[mBEEF] ScMnNS (P4/mmm): E_f = -1.15 eV per atom
[DFT-r2SCAN] VGaSe4 (P21212) (remark: doubtful: the cells may be in different spin or electronic states, so their differences needn't come from the stated change): energy difference ΔE with respect to the Pnc2 ordered configuration = -31.90 meV/atom
[r²SCAN+U] MnV(PO4)2(OH)2 (P-1): site-projected magnetic moment of Mn = 2.63 μB, site-projected magnetic moment of V = 0.81 μB
[DFT-r2SCAN] TaTi3 (Cmcm): interband imaginary permittivity ε″ at 0.5 eV = 46, interband imaginary permittivity ε″ at 0.75 eV = 37, interband imaginary permittivity ε″ at 1 eV = 35, interband imaginary permittivity ε″ at 1.25 eV = 29, interband imaginary permittivity ε″ at 1.5 eV = 25, interband imaginary permittivity ε″ at 2 eV = 27
[r²SCAN with spin–orbit coupling] Bi6O8S (R-3), holes: Seebeck coefficient (1e+18 cm⁻³ doping, 600 K) = 764 μV/K, Seebeck coefficient (1e+19 cm⁻³ doping, 600 K) = 565 μV/K, Seebeck coefficient (1e+20 cm⁻³ doping, 600 K) = 368 μV/K, Seebeck coefficient (1e+21 cm⁻³ doping, 600 K) = 172 μV/K
[DFT-r2SCAN] MnFe2Pd3 (P4/mmm), on the lattice of MnFe2Co3: softest optical mode frequency at q = 0 (negative if unstable) = 92.14 cm^-1
[DFT-r2SCAN] SnHg3Ba2 (Cm): 5d-projected local density of states at the Fermi level per eV per barium atom = 0.73, 5d-projected local density of states at the Fermi level per eV per mercury atom = 0.010, 5s-projected local density of states at the Fermi level per eV per tin atom = 0.012, 5p-projected local density of states at the Fermi level per eV per tin atom = 0.24
[PET-MAD-S 1.6 (machine-learned potential)] PbTa5 (Cmmm): G_VRH = 54.75 GPa, Hill Young's modulus E_H = 147.5 GPa, isotropic Poisson ratio (VRH) = 0.347, v_L (polycrystal) = 3.775 km s⁻¹, S-wave velocity of the polycrystalline material = 1.827 km s⁻¹, Debye characteristic temperature from elastic data = 230.0 K
[DFT-r2SCAN] Ag5Na3Cl8 (R-3m): V/N = 21.6 Å³/atom
[DFT-r2SCAN] Pt2PdRhBa8 (Cmmm): reflectivity at 450 nm = 32 %, reflectivity at 550 nm = 39 %, reflectivity at 633 nm = 49 %, reflectivity at 650 nm = 52 %
[DFT-r2SCAN] Mg10Si3O14F4 (Pnnm): electron effective mass = 0.43 m0
[r²SCAN+rVV10 with HSE06 band edges] Sb(0001) on CeO2(111) (fluorite structure): E_c − E_F at the interface = 0.93 eV
[r²SCAN with HSE06 band edges] Ti2Sr5N6 (C2/c), Li-for-Sr substitution, site 8f at 0.04 0.24 0.0, in the growth that favours it most (remark: further charges may be stable): formation energy for E_F in the middle of the band gap = 1.68 eV
[DFT-r2SCAN] Zn3Ti4N7 (R3): bulk modulus K = 174 GPa
[r²SCAN+rVV10 with independent particles and HSE06's gap, at long wavelengths] Ca5Na2Si4S8 (P-3m1): Δn(ω→0) in the IPA = 0.084, zero-frequency IPA refractive index n(0) = 2.39
[DFT-r2SCAN] NiNb5 (Cmmm), (010) facet, 13.2 Å film: DOS within ~0.2 eV of E_F = 1.162 states/eV per atom
[r²SCAN with HSE06 band edges] monoclinic Cu2SiS3, Si antisite on the Cu site, site 4a at 0 0.09 0, in the growth that favours it most (remark: further charges may be stable): formation energy for E_F in the middle of the band gap = 3.10 eV
[DFT-r2SCAN] Y3C2 (P-3m1): signed spin polarisation of the current (majority +, minority −) = 0.00 %, lowest plasma frequency ω_p along any direction = 1.05 eV, ω_p (maximum over directions) = 2.53 eV, ρ_0λ = 32.6 10⁻¹⁶ Ω m², (ρλ)_min (best transport axis) = 23.7 10⁻¹⁶ Ω m², ρλ along the worst axis = 129.1 10⁻¹⁶ Ω m²
[DFT-r2SCAN] Y4O4S3 (Amm2): maximum phonon frequency = 613 cm^-1, highest zone-center longitudinal optical phonon frequency = 572 cm^-1, average phonon wavenumber = 284 cm^-1, Debye characteristic temperature from the first moment of the phonon spectrum = 545 K, maximum phonon gap = 17 cm^-1, energy of zero-point lattice vibrations = 52.8 meV/atom
[DFT-r2SCAN] ordered Hf2.5Zr0.5N2 (C2/m): elastic constant C46 = -5.7 GPa
[r²SCAN+U] NiSbAsO6 (P-31c), at 600 K: frequency ω at which the normalized cumulative κ_L reaches 50% = 81 cm^-1, frequency ω at which the normalized cumulative κ_L reaches 90% = 261 cm^-1
[DFT-PBEsol] Cu2AuIr (R3m): C13 = 142.3 GPa, C33 = 300.1 GPa, C44 = 55.74 GPa, isotropic Poisson ratio (VRH) = 0.350, v_L (polycrystal) = 4.448 km s⁻¹, S-wave velocity of the polycrystalline material = 2.135 km s⁻¹
[DFT-r2SCAN] Nb2LuK2CsO8 (P-3): rigidity modulus = 30 GPa, modulus of elasticity in tension = 75 GPa
[PET-OMat-S (machine-learned potential)] CdMg3GeO6 (R3m) (remark: without LO-TO splitting): highest optical phonon frequency at Γ = 661 cm^-1